Hf2NiO6 (P21/c, No. 14)
functional: r2SCAN+U
magnetization M: 0.00 μB/atom

ZnMgLa4 (P4/mmm, No. 123)
functional: r²SCAN
magnetization M: 0.29 μB/atom

SrYO2 (Fd-3m)
functional: r²SCAN
magnetization M: 0.00 μB/atom

NpBa2N3 (Cmme, No. 67)
functional: r²SCAN
magnetization M: 0.00 μB/atom